Calculated properties

At the DFT-r2SCAN level, SmMgIn (space group P-62m) shows a V_zz(Mg) of -0.27 ×10²¹ V/m², an asymmetry parameter η of the Mg EFG tensor of 0.83, an absolute value of eQV_zz/h at the magnesium nucleus of 1.28 MHz and a maximum magnesium nuclear quadrupole resonance (NQR) frequency of 0.348 MHz.

According to DFT-r2SCAN, Sn₂CrTe₂F₂ (space group P4̄m2, tetragonal) ((001) biaxial strain, ε = +3%) (remark: not the ground state) has an electronic density of states near the Fermi level (within about 0.4 eV) of 0.501 states/eV per atom, a largest atomic spin magnetic moment of 3.818 μ_B, an energy relative to the unstrained structure of 8.609 meV/atom and an average in-plane stress (σ_xx + σ_yy)/2 (tensile > 0) of 1.856 GPa.

At the DFT-r2SCAN level, the Ti-Pd-Ag compound Ti₂Pd₃Ag (space group P4mm, tetragonal) shows a Ti–Pd nearest-neighbor distance of 2.62 Å and a Pd–Ag nearest-neighbor distance of 2.78 Å.

According to r2SCAN+rVV10, Au(100) (Fm3̄m) on a HfO₂(111̄) (P2₁/c) substrate has a d_min (film–substrate) of 2.19 Å and a dipole-induced potential shift at the interface of 0.44 eV.

At the r2SCAN+U level, cobalt manganese oxide (CoMn₂O₅) (space group Cc, monoclinic) shows a max. atomic moment of 2.55 μ_B, a magnetization of 0.00 T and an energy of the lowest non-ferromagnetic order relative to the ferromagnetic state of -20.9 meV per magnetic atom.

At the r2SCAN + SOC level, hole transport in Ba₃Ti₃O₆(BO₃)₂ (space group P6̄2m, hexagonal) (remark: The holes are so heavy that they may hop rather than move in bands, which the calculation assumes) shows a Seebeck coefficient α for a doping density of 1e+18/cm³ at 600 K of 818 uV/K, a Seebeck coefficient α for a doping density of 1e+19/cm³ at 600 K of 619 uV/K, a Seebeck coefficient α for a doping density of 1e+20/cm³ at 600 K of 421 uV/K and a Seebeck coefficient α for a doping density of 1e+21/cm³ at 600 K of 222 uV/K.

According to DFT-PBEsol, the Pd-Ir-Pt compound Pd₆IrPt (space group P4/mmm, tetragonal) has a volume of 14.5 Å³ per atom.

At the r2SCAN+U level, Fe23O25 (space group P-1) shows a formation energy of -1.46 eV atom⁻¹.

According to DFT-r2SCAN, melt-quenched amorphous Hf₀.₈₁Si₀.₁₉O₁.₁₇₂N₀.₅₅₂ (remark: a learned potential made the glass) has a DC dielectric constant of 17.917.

According to DFT-r2SCAN, Ti4Ir2N (space group Fd-3m) has a computed band gap in the presence of spin-orbit coupling of 0.00 eV.

At the strained cells' stresses (r2SCAN+rVV10) level, InAlSb2 (space group I-42d) (temperature: 300, bands: hse06, carriers: electrons, doping: 19) shows a longitudinal (P-wave) modulus fed into AMSET of 88 GPa.

At the r2SCAN and r2SCAN+rVV10 level, silver magnesium indium selenide (AgMgInSe₃) (space group Cm, monoclinic) shows a highest polar LO phonon frequency of 323 cm^-1.

At the r2SCAN+rVV10 with HSE06 band edges level, the N_Se defect in Cu₂CdSnTeSe₃ (space group Cm, monoclinic) (Wyckoff 2a (0.88, 0, 0.77), at the chemical potential limit that most favors the defect) shows a formation energy (E_F = E_g/2) of 2.82 eV.

According to AM05, Ba2Cu2CoO2Se2 (space group I4/mmm) has an electronic density of states near the Fermi level (within about 0.2 eV) of 0.421 states/eV per atom, a spin polarisation in the vicinity of the Fermi level of -57.53 % and a largest atomic spin magnetic moment of 1.802 μ_B.

At the DFT-r2SCAN level, the Ba-Pd-In compound Ba₄PdIn (space group C2/c, monoclinic) shows a magnetization of 0.031 T and a spin polarization P at the Fermi energy of 35 %.

According to DFT-r2SCAN, calcium zirconium platinum phosphide (Ca₂ZrPt₇P₃) (space group I4̄m2, tetragonal) has an interband ε_2 at 3 eV of 14 and an interband ε_2 at 5 eV of 8.8.

According to r2SCAN with HSE06 band edges, the V_Sc defect in scandium indium oxide (ScInO₃) (space group R3̄, rhombohedral) (remark: further charges may be stable) has an unpaired electron number in the q = +3 state of 0.00, an unpaired electron number in the q = +2 state of 1, an unpaired electron number in the q = +1 state of 0.00, an unpaired electron number in the q = -2 state of 1 and an unpaired electron number in the q = -3 state of 0.00.

According to the RPA on formation and cohesion (on r2SCAN's orbitals), Si₂(CN₂)N₂ (space group Aea2, orthorhombic) has a RPA cohesive energy of 5.66 eV atom⁻¹ and a formation energy in the random phase approximation of -0.64 eV atom⁻¹.

According to DFT-HSE06, Ag2HgSiS4 (space group Pmn21) has an electronic contribution to the dielectric constant of 6.01, a RI of 2.45, a birefringence of 0.097, a reflectivity below the band gap of 0.177 and an α_e of 26.7 Å³ per formula unit.

According to DFT-r2SCAN, Ag2CuSiTe4 (space group I-42m) (+3% uniaxial strain along [001]) has an electronic density of states near the Fermi level (within about 0.2 eV) of 0.451 states/eV per atom, an energy relative to the unstrained structure of 2.539 meV/atom and a uniaxial stress (+ tensile, − compressive) of 1.050 GPa.

At the DFT-r2SCAN level, Ag2Sc2GeO6 (space group C2/m) shows an energy above the hull (EAH) of 88 meV/atom, a crystal binding energy relative to isolated atoms of 5.38 eV atom⁻¹ and a theoretical density of 5.11 g cm⁻³.

At the r2SCAN+rVV10 level, FrCu₂BrCl₂ (space group P2₁/m, monoclinic) shows a volume of 26.2 Å³ per atom.

At the an estimate of Ce³⁺'s light (r2SCAN+U ΔSCF and a learned potential's force constants, scaled to measurement) level, cesium strontium bromide (Cs₃Sr₂Br₇) (space group I4/mmm, tetragonal) (remark: in a strongly distorted host) shows an estimated Ce³⁺ 5d–4f photoluminescence (PL) energy of 3.34 eV.

According to r2SCAN+rVV10, GaSe(0001) (P6̄m2) on a Bi₂Te₃(0001) (R3̄m) substrate has an interface separation energy of 0.210 J m-2, a d_min (film–substrate) of 3.72 Å and a dipole-induced potential shift at the interface of -0.0416 eV.

According to r2SCAN+U, NiGa₂GeO₆ (space group C2/c, monoclinic) has an average Bader volume of Ni of 8.7 Å3, an average Bader volume of Ga of 8.5 Å3, an average Bader volume of Ge of 6.1 Å3 and an average Bader volume of O of 12.0 Å3.

At the DFT-r2SCAN level, the Rh-Pt-Sn compound Rh₂PtSn (space group P4/mmm, tetragonal) shows an interband ε_2 at 0.5 eV of 20, an interband ε_2 at 0.75 eV of 23, an interband ε_2 at 1 eV of 30, an interband ε_2 at 1.25 eV of 39, an interband ε_2 at 1.5 eV of 39 and an interband ε_2 at 2 eV of 34.

According to r2SCAN+rVV10, BAs(110) (F4̄3m) on a LiF(100) (Fm3̄m) substrate has an interface separation energy of 0.239 J m-2, a d_min (film–substrate) of 3.00 Å and a dipole-induced potential shift at the interface of 0.366 eV.

According to r2SCAN+rVV10, BaHg2Br6 (space group C2/c) has an energy above the hull (EAH) of 60 meV/atom, a crystal binding energy relative to isolated atoms of 2.55 eV atom⁻¹, a theoretical density of 5.52 g cm⁻³ and a formation energy E_f calculated with spin–orbit coupling (SOC) of -1.151 eV atom⁻¹.

At the DFT-r2SCAN level, Mn2Te3 (space group P63/mcm) shows a net spin moment of 1.60 μ_B/atom.

According to DFT-HSE06, lead zinc telluride (PbZn₄Te₅) (space group I4/mmm, tetragonal) has a computed energy band gap of 0.00 eV.

According to DFT-r2SCAN, CaGe₄O₉ (space group C2, monoclinic) has a max. principal κ_L (300 K, BTE, r2SCAN) of 7.72 W m-1 K-1.

At the r2SCAN+rVV10 level, C7H9ClN4O (space group P-1) shows a conduction-band effective mass of 8.80 mₑ.